- HfTi4Ir (C2/m, monoclinic): r²SCAN sizes of spin moments (with spin-orbit coupling, Ti) 0.28 μB
- CsLiPuS3 (P2_1/m, monoclinic): r2SCAN+rVV10 sizes of spin moments (with spin-orbit coupling, Pu) 3.78 μB, net spin moment (with spin-orbit coupling) 3.86 μB per formula unit
- FrCuF3 (P4/mbm): r²SCAN sizes of spin moments (with spin-orbit coupling, Cu) 0.70 μB
- MnAu5Sb (P4/mmm, tetragonal): r²SCAN sizes of spin moments (with spin-orbit coupling, Mn) 4.36 μB
- Pb2GdAl3O8 (Pn-3m, cubic): r²SCAN sizes of spin moments (with spin-orbit coupling, Gd) 6.84 μB, net spin moment (with spin-orbit coupling) 6.97 μB per formula unit
- Na3Mn2Te4 (C2/c, monoclinic): r2SCAN+rVV10 sizes of spin moments (with spin-orbit coupling, Mn) 4.13 μB
- Zr4TiTe8 (R-3m, rhombohedral): r2SCAN+rVV10 sizes of spin moments (with spin-orbit coupling, Ti) 1.24 μB
- RbNpF6 (R-3, rhombohedral): r²SCAN sizes of spin moments (with spin-orbit coupling, Np) 1.65 μB, net spin moment (with spin-orbit coupling) 1.88 μB per formula unit
- Ba3Cu2PuO9 (C2/m, monoclinic): r2SCAN+U sizes of spin moments (with spin-orbit coupling, Cu) 0.67 μB, sizes of spin moments (with spin-orbit coupling, Pu) 1.17 μB
- Eu(TeO3)I (P2_1/c, monoclinic): r2SCAN+rVV10 sizes of spin moments (with spin-orbit coupling, Eu) 6.06 μB, net spin moment (with spin-orbit coupling) 6.02 μB per formula unit
- Rb3Cr2US6 (C2/m): r²SCAN sizes of spin moments (with spin-orbit coupling, Cr) 3.14 μB, sizes of spin moments (with spin-orbit coupling, U) 2.03 μB, net spin moment (with spin-orbit coupling) 8.88 μB per formula unit
- Eu2MnSbO7 (Imma, orthorhombic): r2SCAN+U sizes of spin moments (with spin-orbit coupling, Eu) 6.04 μB, sizes of spin moments (with spin-orbit coupling, Mn) 3.26 μB, net spin moment (with spin-orbit coupling) 15.95 μB per formula unit
- Ta5VC6 (C2/m, monoclinic): r²SCAN sizes of spin moments (with spin-orbit coupling, V) 1.11 μB
- Li2UTa3N6 (C2/m, monoclinic): r²SCAN sizes of spin moments (with spin-orbit coupling, U) 0.38 μB
- SnNbI6 (C2/m): r2SCAN+rVV10 sizes of spin moments (with spin-orbit coupling, Nb) 0.84 μB
- AgSn4(PO4)6 (P-1, triclinic): r²SCAN sizes of spin moments (with spin-orbit coupling, Ag) 0.41 μB, net spin moment (with spin-orbit coupling) 0.99 μB per formula unit
- Sc8Fe2Pt (C2/m, monoclinic): r²SCAN sizes of spin moments (with spin-orbit coupling, Fe) 1.94 μB
- Tl2Mn2InS6 (C2/m, monoclinic): r²SCAN sizes of spin moments (with spin-orbit coupling, Mn) 3.50 μB, net spin moment (with spin-orbit coupling) 6.99 μB per formula unit
- PbNpBr6 (R-3, rhombohedral): r2SCAN+rVV10 sizes of spin moments (with spin-orbit coupling, Np) 2.82 μB, net spin moment (with spin-orbit coupling) 2.88 μB per formula unit
- Li4RhSnO6 (C2, monoclinic): r²SCAN sizes of spin moments (with spin-orbit coupling, Rh) 0.53 μB
- UFe4Al8 (I4/mmm, tetragonal): r²SCAN sizes of spin moments (with spin-orbit coupling, U) 1.95 μB, net spin moment (with spin-orbit coupling) 1.93 μB per formula unit
- Cs2ThPuS4 (P2/m): r2SCAN+rVV10 sizes of spin moments (with spin-orbit coupling, Pu) 4.86 μB
- Fe3Pt3Cu2 (Immm, orthorhombic): r²SCAN sizes of spin moments (with spin-orbit coupling, Pt) 0.33 μB, net spin moment (with spin-orbit coupling) 10.38 μB per formula unit
- bismuth nickel manganese oxide (R3, rhombohedral): r2SCAN+U sizes of spin moments (with spin-orbit coupling, Ni) 1.65 μB, sizes of spin moments (with spin-orbit coupling, Mn) 2.74 μB, net spin moment (with spin-orbit coupling) 4.99 μB per formula unit
- TiCo6Sn6 (P6/mmm, hexagonal): r²SCAN sizes of spin moments (with spin-orbit coupling, Ti) 1.17 μB, sizes of spin moments (with spin-orbit coupling, Co) 1.34 μB
- ZnMnSn2O6 (R3): r2SCAN+U sizes of spin moments (with spin-orbit coupling, Mn) 4.20 μB
- Fe4RhPt (Cmmm, orthorhombic): r²SCAN sizes of spin moments (with spin-orbit coupling, Fe) 3.11 μB, sizes of spin moments (with spin-orbit coupling, Rh) 1.04 μB, sizes of spin moments (with spin-orbit coupling, Pt) 0.56 μB, net spin moment (with spin-orbit coupling) 13.61 μB per formula unit
- HgFeNpO6 (P4_2nm, tetragonal): r2SCAN+U sizes of spin moments (with spin-orbit coupling, Fe) 3.92 μB
- double perovskite Sr2CoUO6: r2SCAN+U sizes of spin moments (with spin-orbit coupling, Co) 2.61 μB
- Fe2CrI8 (Cm, monoclinic): r2SCAN+U+rVV10 sizes of spin moments (with spin-orbit coupling, Cr) 3.26 μB
- HgMnSe2 (R-3m, rhombohedral): r2SCAN+rVV10 sizes of spin moments (with spin-orbit coupling, Mn) 3.27 μB, net spin moment (with spin-orbit coupling) 3.01 μB per formula unit
- Ce2PdCuSb4 (P-4m2, tetragonal): r2SCAN+rVV10 sizes of spin moments (with spin-orbit coupling, Ce) 0.83 μB